Calculated properties

1. Ca2BiAt [R-3m, rhombohedral]: r2SCAN+rVV10 shifted to the HSE06 gap refractive index at 589 nm (across c) 3.44, refractive index at 589 nm (along c) 3.33
2. LaxY1−xVO4 (x = 0.875) [I41/amd, tetragonal], disordered solid solution: HSE06 gaps to the conduction edge at other points (near k = (0, 0, 0.19)) 4.70 eV
3. TiSe5 [Cmcm]: r2SCAN+rVV10 (remark: without LO-TO splitting) highest zone-center phonon 346 cm-1
4. Cs2CdPb [Cmcm, orthorhombic]: HSE06 formation energy -0.2 eV/atom
5. La4RhAu [P4/mcc]: r2SCAN mean Bader charge (La) 0.83 e, mean Bader charge (Rh) -1.72 e, mean Bader charge (Au) -1.59 e
6. C2H2CaO4 [P43212]: r2SCAN+rVV10 gap slope with pressure -52.7 meV/GPa, calculated gap slope with log volume 1.72 eV, calculated least direct gap slope with log volume 1.23 eV, hydrostatic bulk modulus 32.6 GPa
7. RaZnAsF [P4/nmm], at 300 K: r2SCAN lattice thermal conductivity (a) 3.9 W/(m K), lattice thermal conductivity (b) 3.9 W/(m K), lattice thermal conductivity (c) 2.5 W/(m K)
8. PbZrO4 [I41/a, tetragonal], V_{O}: r2SCAN with HSE06 band edges (remark: further charges may be stable) zero phonon line (hole capture at charge 0) 1.79 eV, relaxation energy (hole capture at charge 0) 0.80 eV, mean phonon energy (hole capture at charge 0) 38 meV, classical barrier to nonradiative capture (hole capture at charge 0) 0.31 eV, emission peak if radiative (hole capture at charge 0) 0.99 eV, emission width at 300 K (hole capture at charge 0) 0.52 eV